When MgSnO₂F₂ (Pmmm, #47) is calculated with r2SCAN, harmonic, the RMS displacement of Sn along one axis at 298 K (r2SCAN) is 0.056 Å.